Simulation summary

GaZrO4 (P1); r²SCAN; unit cell volume (72 atoms): 865.4 Å³
CsCl-type RuSi (Pm3̄m, #221); PET-OMat-S (machine-learned potential); unit cell volume (2 atoms): 25.31 Å³
Te2O3F2 (P-1); PET-OMAD-S+D3(BJ) (machine-learned potential); cell volume: 187.2 Å³; number of formula units Z: 2
Cu2SiTe3 (Cm); PBEsol; unit-cell volume (12 atoms): 304.8 Å³
La₂Po₂O₇ (Fd3̄m, #227); r2SCAN+rVV10; cell volume V (88 atoms): 1390 Å³; volume per atom: 15.80 Å³
CuPt-ordered Ga₂PAs; AM05; volume of the unit cell (hexagonal axes): 261.6 Å³; number of formula units Z: 3; volume per atom: 21.80 Å³
Ta2WPt (Ama2); r²SCAN; unit-cell volume: 268.1 Å³; number of formula units Z: 4
Y₂Sc₆O (yttrium scandium oxide) (I4/mmm, #139); r²SCAN; unit cell volume: 428.8 Å³; number of atoms in the cell: 18; volume per atom: 23.82 Å³